First-principles data

At the DFT-r2SCAN level, CaMn2GeN4 (space group P1) shows a unit cell volume of 905.6 Å³, a number of formula units Z of 10 and a volume per atom of 11.32 Å³.

At the DFT-r2SCAN level, V₂In (space group P4/nmm) shows a unit cell volume (Z = 2) of 101.1 Å³.

At the DFT-r2SCAN level, VPd₄Pt₃ (space group Immm) shows a unit cell volume of 237.0 Å³ and a number of formula units Z of 2.

At the MS2 level, HfIr3 (space group Pm-3m) shows a unit cell volume (Z = 1) of 60.01 Å³.

According to rSCAN, Pt3Cd (space group Pm-3m) has a unit cell volume of 64.35 Å³ and a number of formula units Z of 1.

According to DFT-r2SCAN, MnNb₁₁O₁₂ (space group I4/mmm) has a unit cell volume of 595.7 Å³, a number of atoms in the cell of 48 and a volume per atom of 12.41 Å³.

At the DFT-r2SCAN level, BaTa₂O₃(AsO₄)₂ (space group R3̄m) shows a unit cell volume (hexagonal axes, 48 atoms) of 746.4 Å³ and a volume per atom of 15.55 Å³.

According to DFT-r2SCAN, Fr₂Na₃Cl₅ (space group C2/m) has a unit cell volume (20 atoms) of 623.2 Å³ and a volume per atom of 31.16 Å³.